r2SCAN+rVV10 predicts that Ca7Hg5O6Br12 [Pm] has a volume of the unit cell (30 atoms) of 740.1 Å³.

PET-OMat-S (machine-learned potential) gives In2GaSb3 [I-4m2] a volume of the unit cell of 411.8 Å³ and a number of formula units Z of 2.

PET-OMAD-S (machine-learned potential) gives In4AsN3 [P-43m] a volume of the unit cell (8 atoms) of 146.0 Å³.

GFN1-xTB (tight binding) predicts that BN [P-6m2] has a volume of the unit cell (4 atoms) of 37.04 Å³ and a volume per atom of 9.259 Å³.

r2SCAN predicts that In2SnGeGa2Te6 [Amm2] has a volume of the unit cell of 691.4 Å³ and a number of formula units Z of 2.

r2SCAN+rVV10 predicts that CsRh4Zn2As2 [P4/mmm] has a volume of the unit cell (9 atoms) of 170.4 Å³.

GFN1-xTB (tight binding) gives InAl4P4N [R3m] a volume of the unit cell (hexagonal axes, Z = 3) of 624.6 Å³.

BEEF-vdW predicts that Au2ZnSnSe3S [Cm] has a volume of the unit cell of 428.8 Å³, a number of atoms in the cell of 16 and a volume per atom of 26.80 Å³.

PBEsol predicts that LaCo2B2 [I4/mmm] has a volume of the unit cell (Z = 2) of 128.7 Å³.

PET-MAD-S 1.6 (machine-learned potential) predicts that CsRb3F8 [Immm] has a volume of the unit cell of 475.8 Å³ and a number of formula units Z of 2.

PET-OMat-S+D3(BJ) (machine-learned potential) gives Ga3AlAs4 [Amm2] a volume of the unit cell (16 atoms) of 366.5 Å³ and a volume per atom of 22.91 Å³.

r2SCAN gives CsZnGaTe3 [C2/c] a volume of the unit cell of 3491 Å³ and a number of atoms in the cell of 96.